r²SCAN+rVV10 predicts that orthorhombic Ba2BeSb2 (space group Ibam, #72) has a barium electric field gradient (V_zz) of -4.16 ×10²¹ V/m², an asymmetry parameter η of the Ba EFG tensor of 0.83, a Ba NQCC (absolute value) of 23.7 MHz, a max. NQR freq. (Ba) of 13.2 MHz, a beryllium electric field gradient (V_zz) of 0.045 ×10²¹ V/m² and an asymmetry parameter η of the Be EFG tensor of 0.05.

r2SCAN predicts that orthorhombic Sr2InGeS5 (space group Cmc21, #36) has a Ge–S nearest-neighbor distance of 2.24 Å, an In–S nearest-neighbor distance of 2.49 Å and a Sr–S nearest-neighbor distance of 3.02 Å.

PET-OMat-S (machine-learned potential) gives cubic TaPd12 (space group Im-3, #204) a modulus of rigidity (Hill average) of 37.32 GPa, an isotropic Young's modulus in the Voigt–Reuss–Hill (VRH) scheme of 103.7 GPa, a single-crystal elastic constant C11 of 231.6 GPa, a single-crystal elastic constant C12 of 118.6 GPa, a single-crystal elastic constant C44 of 28.10 GPa and an isotropic Poisson ratio (VRH) of 0.389.

r²SCAN+rVV10 gives monoclinic KPrSiS4 (space group P21, #4) an ω_max of 597 cm⁻¹, a maximum longitudinal phonon frequency at the Gamma point of 596 cm⁻¹, a DOS-weighted average phonon frequency ω_av of 224 cm⁻¹, a Debye temperature from the first moment of the phonon density of states of 429 K, a widest gap in the phonon density of states of 102 cm⁻¹ and a phonon zero-point energy E_ZP of 41.6 meV/atom.